Computed values

Crystal  Space group  Method  Atomic volume [Å³ per atom]
lithium lanthanum cadmium oxide LiLaCd2O4  Cmcm  r²SCAN  12.9